First-principles data

crystal	symmetry	theory	result
AlIn3Sb2Bi2	Fmm2	GGA-PBEsol	ΔH_f 0.00 eV/atom
MgBa2S2I2	I4/mmm	PET-MAD-S 1.6 (machine-learned potential)	modulus of rigidity (Hill average) 18.88 GPa; modulus of elasticity (Hill average) 47.55 GPa; elastic tensor component C11 69.30 GPa; elastic tensor component C12 28.52 GPa; elastic tensor component C13 15.26 GPa; elastic tensor component C33 48.15 GPa
CrK3Br6	P21/c	r2SCAN+U+rVV10	effective valence band density of states (300 K) 1.2e+21 cm^-3; spacing between the uppermost valence band and the next one of like spin 0.00 eV; energy offset to the valence-band maximum of the other spin channel 0.00 eV
In2MgS4	Imma	r2SCAN+rVV10	rigidity modulus μ of the isotropic aggregate 28.8 GPa; isotropic Young's modulus 76.8 GPa; isotropic Poisson's ratio 0.334
Ga5PdSc6	Cmmm	r²SCAN	Sc–Ga nearest-neighbor distance 2.85 Å; Sc–Pd nearest-neighbor distance 2.87 Å
Hf(0001) coating on antifluorite-type Li2O(111)	-	r2SCAN+rVV10	film–substrate separation 2.57 Å
Sr3Mg2Cu2As4	P-3m1	r²SCAN	mass-specific isochoric heat capacity at 298 K 0.353 J/g·K
NbTlO4	P2/c	SevenNet-0+D3(BJ) (machine-learned potential)	lowest optical-branch frequency at the BZ center (negative for an imaginary mode) 75.42 cm-1